Simulation summary

PbCd$_{4}$S$_{3}$Se$_{2}$ (C2/m, no. 12) / GGA-PBEsol / cell volume (Z = 2) 437.4 Å³ / volume per atom 21.87 Å³
C16H28N2O2Zn (C2) / DFT-LDA (remark: doubtful: the cell isn't fully relaxed) / cell volume V (Z = 4) 1545 Å³ / volume per atom 7.883 Å³
Tl3PS4 (C2/m) / r²SCAN+rVV10 / volume of the unit cell 825.9 Å³ / number of atoms in the cell 32
La2MgCu2 (P4/mbm) / r²SCAN+rVV10 / cell volume 243.0 Å³ / number of atoms in the cell 10
lead copper oxide (PbCuO$_{2}$) (Imma, no. 74) / r²SCAN+U / unit cell volume 228.0 Å³ / number of atoms in the cell 16
thallium bismuth oxide (TlBiO$_{3}$) (Pm$\bar{3}$m, no. 221) / PW91 / cell volume (5 atoms) 79.84 Å³
molybdenum rhenium telluride (MoReTe$_{4}$) (P$\bar{6}$m2, no. 187) / rVV10 / volume of the conventional unit cell 161.1 Å³ / number of atoms in the cell 6
potassium lanthanum hafnium oxide (KLaHf$_{2}$O$_{6}$) (C2/m, no. 12) / vdW-DF2 / unit cell volume 396.4 Å³ / number of formula units Z 2
Ti$_{18}$Al$_{5}$Sb$_{6}$N$_{9}$ (Cm, no. 8) / r²SCAN / unit cell volume (Z = 2) 1148 Å³
InGaScAlSe$_{6}$ (R3, no. 146) / GGA-PBEsol / conventional cell volume (hexagonal axes) 681.8 Å³ / number of atoms in the cell 30
Ba$_{4}$(Se$_{2}$)(SeH)$_{2}$F$_{4}$ (I4/mmm, no. 139) / r²SCAN+rVV10 / unit cell volume (Z = 2) 637.0 Å³
Pb$_{2}$SSe (Pmmn, no. 59) / GGA-PBE / cell volume 227.7 Å³ / number of formula units Z 2